Simulation summary

r2SCAN run on Ir3 La2 Sn4 Zn1 (P4̄m2, No. 115) finished: real part ε_1 of the complex permittivity for 633 nm light = -1.3, imaginary relative permittivity (2nk) at 633 nm = 14
r2SCAN+rVV10 run on Hf2 P1 S2 (R3̄m, No. 166) finished: real part ε_1 of the complex permittivity for 633 nm light = 1.6, imaginary relative permittivity (2nk) at 633 nm = 16
r2SCAN run on Y2MgHfN (P4/mmm) finished: real part ε_1 of the complex permittivity for 633 nm light = 3.4, imaginary relative permittivity (2nk) at 633 nm = 15
r2SCAN run on O6 Rh2 W1 (P4₂/mnm, No. 136) finished: real part ε_1 of the complex permittivity for 633 nm light = 14, imaginary relative permittivity (2nk) at 633 nm = 8.7
r2SCAN run on C2 Ga1 Si1 Ta4 (P6̄m2, No. 187) finished: real part ε_1 of the complex permittivity for 633 nm light = -0.41, imaginary relative permittivity (2nk) at 633 nm = 22
r2SCAN run on Ga6 Ni1 Sr1 (P4/mmm, No. 123) finished: real part ε_1 of the complex permittivity for 633 nm light = -1.4, imaginary relative permittivity (2nk) at 633 nm = 22
r2SCAN run on Cu3Ag3Zn2 (Amm2) finished: real part ε_1 of the complex permittivity for 633 nm light = -20, imaginary relative permittivity (2nk) at 633 nm = 5.8
r2SCAN run on V3Al (P4/mmm) finished: real part ε_1 of the complex permittivity for 633 nm light = 3.6, imaginary relative permittivity (2nk) at 633 nm = 26
r2SCAN+rVV10 run on K4 Sb3 (Cmcm, No. 63) finished: real part ε_1 of the complex permittivity for 633 nm light = 10, imaginary relative permittivity (2nk) at 633 nm = 4.2
r2SCAN run on Au2 Mn1 Zr6 (P6̄2m, No. 189) finished: real part ε_1 of the complex permittivity for 633 nm light = -2.3, imaginary relative permittivity (2nk) at 633 nm = 18
r2SCAN run on Ba2 Ge1 Si1 Zn2 (P6̄m2, No. 187) finished: real part ε_1 of the complex permittivity for 633 nm light = 2.9, imaginary relative permittivity (2nk) at 633 nm = 13
r2SCAN run on La2 Ni2 Zn1 (C2/c, No. 15) finished: real part ε_1 of the complex permittivity for 633 nm light = -2.9, imaginary relative permittivity (2nk) at 633 nm = 22
r2SCAN run on C3 Pt2 Ti5 (R3̄m, No. 166) finished: real part ε_1 of the complex permittivity for 633 nm light = 4.5, imaginary relative permittivity (2nk) at 633 nm = 22
r2SCAN run on La1 Ru1 Sr1 Y2 (P4/mmm, No. 123) finished: real part ε_1 of the complex permittivity for 633 nm light = -0.73, imaginary relative permittivity (2nk) at 633 nm = 13
r2SCAN run on Cr3 W1 (Fm3̄m, No. 225) finished: real part ε_1 of the complex permittivity for 633 nm light = 19, imaginary relative permittivity (2nk) at 633 nm = 41
r2SCAN run on Sc3C2 (R-3c) finished: real part ε_1 of the complex permittivity for 633 nm light = 4.2, imaginary relative permittivity (2nk) at 633 nm = 13